DFT results

Task: estimate the r2SCAN result for trigonal TiTa3Ga2C2 [P3m1].
Answer: interband ε_2 averaged over 800–2500 nm 29

Task: estimate the r²SCAN shifted to the HSE06 gap result for trigonal CaCu2F9 [P321].
Answer: theoretical onset–gap separation (E_onset − E_gap) 0.01 eV, absorption coefficient at 589 nm from direct transitions 9.1 per μm and ideal solar cell efficiency for a 0.5 μm thick absorber with direct absorption only 26.0 %